monoclinic C20H12CuN2O4 (C2/c, No. 15); r2SCAN+rVV10; volume per atom 9.8 A^3/atom
tetragonal SrYCoO4 (strontium yttrium cobalt oxide) (I4mm, No. 107); r²SCAN; powder SHG coefficient 15.2 pm/V; maximum SHG coefficient d for parallel pump and harmonic polarizations 18.0 pm/V; Miller's delta 0.135 pm/V
amorphous Zr51Si35Hf14 oxide; r2SCAN+rVV10 (remark: a learned potential made the glass); harmonic specific heat at 500 K 0.564 J/(g K); harmonic specific heat at 600 K 0.589 J/(g K)
monoclinic NbZrSe2Te2 (P2/m, No. 10); r2SCAN+D3(BJ); volume per atom 26.0 A^3/atom
triclinic PdTeSe3 (P-1, No. 2); r2SCAN+rVV10; energy separation between the two highest valence bands 0.07 eV
CdSnMg2Te4 (I-4); PBE0; energy at which optical absorption first reaches 10 per micrometre 2.671 eV; reflectance (589 nm) 24.88 %; refractive index at 589 nm 2.990; k (589 nm) 0.000; refractive index at 193 nm 1.873; k (193 nm) 2.273
triclinic Zr6CuO (zirconium copper oxide) (P-1, No. 2); r²SCAN; interband part of Im ε(ω) at a photon energy of 3 eV 15; interband part of Im ε(ω) at a photon energy of 5 eV 7.9
orthorhombic Na2MoO2F4·H2O (P212121, No. 19); HSE; calculated electronic band gap of a single layer 5.38 eV
orthorhombic intermetallic Ti3MoPd (Cmcm, No. 63); r²SCAN; volume per atom 15.7 A^3/atom
monoclinic Sc6As2P3S (C2/m, No. 12); r²SCAN (remark: metallic, and in good metals electrons carry most of the heat); ratio of bulk to shear moduli (K/G) 1.43; longitudinal speed of sound 7.00 km s⁻¹; vt 4.22 km s⁻¹; Debye-averaged speed of sound 4.66 km s⁻¹; Debye temp. 518 K; κ_min 1.2 W m-1 K-1
NbIrGe (P-6m2); optB88-vdW; wavenumber of the lowest-lying optical phonon at the Brillouin zone centre (negative if imaginary) 99.37 1/cm
cubic Ni7O8 (nickel oxide) (Fm-3m, No. 225); r2SCAN+U; G 99 GPa; Young's modulus E 252 GPa